Computed values

According to r2SCAN+D3(BJ), Mo2SeTe3 (space group Pm) (-3% uniaxial strain along [100]) has a maximum distance from Se to its first-shell neighbors of 2.517 Å and a mean transverse normal strain of 1.238 %.